Simulation summary

[PET-OMAD-S (machine-learned potential)] GePb5Sn2 (Cmm2): conventional cell volume = 594.3 Å³, number of formula units Z = 2
[PET-OMat-S (machine-learned potential)] HfTiTe2 (P-62m): cell volume V = 271.7 Å³, number of formula units Z = 3
[r2SCAN+D3(BJ)-ATM+SOC] Sr4ZnCdBi4 (Cm): cell volume V = 683.7 Å³, number of atoms in the cell = 20, volume per atom = 34.19 Å³
[PBEsol] aluminum nitride AlN (Fm-3m): unit cell volume = 66.20 Å³, number of formula units Z = 4, volume per atom = 8.274 Å³
[PET-MAD-S 1.6 (machine-learned potential)] InBAsBi (R3m): unit-cell volume (hexagonal axes) = 294.7 Å³, number of formula units Z = 3
[r2SCAN] lanthanum cobalt sulfide La8Co2S (C2/m): unit cell volume = 680.2 Å³, number of formula units Z = 2
[MACE-MPA-0 (machine-learned potential)] intermetallic Mg7V (Fm-3m) (remark: not the ground state): cell volume V (Z = 4) = 693.7 Å³
[r2SCAN] LiCu2Sn (P63/mmc): volume of the unit cell (Z = 2) = 119.8 Å³
[HSE06] intermetallic TiNbV4 (F-43m): unit cell volume (24 atoms) = 350.6 Å³
[r2SCAN] lithium platinum hydride LiPtH2 (R-3m): cell volume (hexagonal axes, Z = 3) = 103.3 Å³
[r2SCAN] silver fluoride AgF2 (Cmc21): conventional cell volume (24 atoms) = 364.3 Å³
[r2SCAN] iridium oxide Ir3O7 (C2/c): unit cell volume (40 atoms) = 423.2 Å³
[BEEF-vdW] niobium sulfide NbS2 (P63mc): conventional cell volume (6 atoms) = 127.1 Å³
[r2SCAN] vanadium rhodium boride VRhB3 (Cmcm): unit cell volume = 172.0 Å³, number of formula units Z = 4
[HSE06] Li3SeO4F (P-43m): unit cell volume (Z = 1) = 101.0 Å³, volume per atom = 11.22 Å³
[r2SCAN] barium ruthenium mercury oxide Ba2RuHgO6 (Fm-3m): unit cell volume (Z = 4) = 591.6 Å³, volume per atom = 14.79 Å³